DFT results

formula, symmetry, functional, remark, result
CuMnNiGeO6, R3, GGA-PBEsol, not the ground state; doubtful, unit-cell volume (hexagonal axes) 284.3 Å³; number of atoms in the cell 30; volume per atom 9.477 Å³
RhAsS, "Pmn21, no. 31", GGA-PBEsol, -, unit-cell volume 98.64 Å³; number of atoms in the cell 6
SrGaB2O6, R-3, r2SCAN meta-GGA, -, unit-cell volume (hexagonal axes) 339.7 Å³; number of formula units Z 3
Co4ZrHf, "F-43m, no. 216", GGA-PBEsol, -, unit-cell volume 312.5 Å³; number of formula units Z 4
HfSi4CGe4, R3m, PET-MAD-S 1.6 (machine-learned potential), -, unit-cell volume (hexagonal axes) 592.5 Å³; number of formula units Z 3; volume per atom 19.75 Å³
AlInSbBi, "Pmm2, no. 25", r2SCAN+SOC, -, unit-cell volume (4 atoms) 134.9 Å³
Ga2Al2PSb3, Amm2, GGA-PBEsol, -, unit-cell volume 424.9 Å³; number of atoms in the cell 16
B2 CoFe, Pm-3m, GGA-PBEsol, -, unit-cell volume (Z = 1) 22.20 Å³
GaOsCl6, "R-3m, no. 166", r2SCAN+rVV10, not the ground state, unit-cell volume (hexagonal axes) 733.5 Å³; number of atoms in the cell 24
Hf3Si5C8, P-4, PET-OMAD-S (machine-learned potential), -, unit-cell volume (16 atoms) 195.7 Å³; volume per atom 12.23 Å³
LBO (LBO), -, r2SCAN meta-GGA, -, unit-cell volume 319.7 Å³; number of atoms in the cell 36
Sn2GeSiO8, "Pmmm, no. 47", GGA-PBEsol, -, unit-cell volume 125.8 Å³; number of formula units Z 1
PtMo2Ta, "P42/mmc, no. 131", PET-MAD-S 1.6 (machine-learned potential), -, unit-cell volume (Z = 2) 128.0 Å³
Sn3ZrLu4O14, "R-3m, no. 166", MACE-MPA-0 (machine-learned potential), -, "unit-cell volume (hexagonal axes, 66 atoms) 836.1 Å³"
VNiBr6, "R-3, no. 148", r2SCAN+U+rVV10, -, unit-cell volume (hexagonal axes) 582.7 Å³; number of formula units Z 3
Mn2AgSi2Te6, "P-31c, no. 163", r2SCAN meta-GGA, -, unit-cell volume (Z = 2) 605.4 Å³; volume per atom 27.52 Å³
Ti3C2N, "P-3m1, no. 164", r2SCAN meta-GGA, -, unit-cell volume 59.47 Å³; number of atoms in the cell 6
InPt2Y2, "P4/mbm, no. 127", rMS-RPBEl, -, unit-cell volume (10 atoms) 220.5 Å³; volume per atom 22.05 Å³
MnAu3Zn2, P4/mmm, r2SCAN meta-GGA, -, unit-cell volume (6 atoms) 95.58 Å³
MoWGeSi3, "Amm2, no. 38", vdW-DF, -, unit-cell volume 176.2 Å³; number of formula units Z 2; volume per atom 14.69 Å³
ZrGa2O5, "Cmcm, no. 63", r2SCAN meta-GGA, -, unit-cell volume (32 atoms) 387.5 Å³
ZnCdSSe, I212121, GGA-PBE, -, unit-cell volume 394.1 Å³; number of formula units Z 4
Ru4Cu3O12, "Im-3, no. 204", r2SCAN meta-GGA, -, unit-cell volume 395.6 Å³; number of atoms in the cell 38; volume per atom 10.41 Å³
Al2Fe15Nd2, "R-3m, no. 166", r2SCAN meta-GGA, -, "unit-cell volume (hexagonal axes, Z = 3) 819.1 Å³"